| Crystal | Symmetry | Method | Result |
|---|---|---|---|
| monoclinic Sr$_3$TeO$_6$ | P2$_1$/c | r²SCAN | elastic constant (C46) 9.5 GPa |
| ScCoIrSi2 | I-4m2 | r²SCAN | elastic constant (C11) 296 GPa; elastic constant (C12) 138 GPa; elastic constant (C13) 114 GPa; elastic constant (C33) 329 GPa; elastic constant (C44) 91.1 GPa; elastic constant (C66) 129 GPa |
| Ca2Pt4Ga3Al | P-4m2 | r²SCAN | elastic constant (C11) 144 GPa; elastic constant (C12) 100 GPa; elastic constant (C13) 105 GPa; elastic constant (C33) 177 GPa; elastic constant (C44) 43.5 GPa; elastic constant (C66) 51.4 GPa |
| monoclinic Y$_3$Ge$_2$Si$_2$ | C2/m | r²SCAN | elastic constant (C44) 72.4 GPa; elastic constant (C55) 34.7 GPa; elastic constant (C66) 51.8 GPa; elastic constant (C15) 20.3 GPa; elastic constant (C25) -0.4 GPa; elastic constant (C35) 21.3 GPa |
| tetragonal TaRu$_3$ | I4/mmm | r²SCAN | elastic constant (C11) 419 GPa; elastic constant (C12) 242 GPa; elastic constant (C13) 234 GPa; elastic constant (C33) 399 GPa; elastic constant (C44) 184 GPa; elastic constant (C66) 194 GPa |
| orthorhombic La$_3$Mg$_3$Zn$_8$ | Immm | r²SCAN | elastic constant (C44) 35.5 GPa; elastic constant (C55) 22.7 GPa; elastic constant (C66) 35.7 GPa |
| C8H18ClLiN2O4 | Fdd2 | r²SCAN+rVV10 | elastic constant (C11) 24.0 GPa; elastic constant (C12) 11.7 GPa; elastic constant (C13) 14.5 GPa; elastic constant (C22) 33.6 GPa; elastic constant (C23) 7.0 GPa; elastic constant (C33) 15.9 GPa |
| rhombohedral Sr$_3$WO$_6$ | R-3 | r²SCAN | elastic constant (C11) 169 GPa; elastic constant (C12) 70.1 GPa; elastic constant (C13) 78.2 GPa; elastic constant (C33) 139 GPa; elastic constant (C44) 32.9 GPa; elastic constant (C14) -0.5 GPa |
| tetragonal Ba$_2$RuIrSi$_2$ | P-4m2 | r²SCAN+rVV10 | elastic constant (C11) 126 GPa; elastic constant (C12) 35.2 GPa; elastic constant (C13) 12.1 GPa; elastic constant (C33) 24.4 GPa; elastic constant (C44) 7.3 GPa; elastic constant (C66) 65.6 GPa |
| monoclinic YAu$_3$Ga$_3$ | P2$_1$/m | r²SCAN | elastic constant (C11) 117 GPa; elastic constant (C12) 92.6 GPa; elastic constant (C13) 89.9 GPa; elastic constant (C22) 148 GPa; elastic constant (C23) 77.1 GPa; elastic constant (C33) 155 GPa |
| Y3IrCu2Al3 | P-62m | r²SCAN | elastic constant (C11) 130 GPa; elastic constant (C12) 66.2 GPa; elastic constant (C13) 80.4 GPa; elastic constant (C33) 129 GPa; elastic constant (C44) 47.4 GPa |
| orthorhombic Ba$_5$CaMg$_6$ | Immm | r²SCAN | elastic constant (C11) 37.6 GPa; elastic constant (C12) 13.7 GPa; elastic constant (C13) 1.7 GPa; elastic constant (C22) 25.2 GPa; elastic constant (C23) 14.6 GPa; elastic constant (C33) 36.6 GPa |